| Compound | Space group | Theory | Remark | Phonon contribution to the basal-plane electrical resistivity at room temperature [uOhm cm] | Phonon-limited electrical resistivity ρc at room temperature [uOhm cm] | Electron-phonon coupling constant λ | Electronic MFP λe (T = 300 K) [nm] |
|---|---|---|---|---|---|---|---|
| V4InGeN2 | P-6m2 | r2SCAN | - | 44.46 | 263.8 | 0.814 | 2.092 |
| Zr2Cu2GeSiAs2 | P-4m2 | r2SCAN | - | 13.46 | 48.81 | 0.166 | 19.76 |
| Al₂Pd₄YLu | P6̄m2 | r2SCAN | - | 12.90 | 23.72 | 0.335 | 8.463 |
| RuMoP | P6̄2m | r2SCAN | doubtful | 137.1 | 130.4 | 1.114 | 1.203 |
| LaSrSi₄ | I4̄m2 | r2SCAN | - | 21.69 | 66.23 | 0.423 | 8.196 |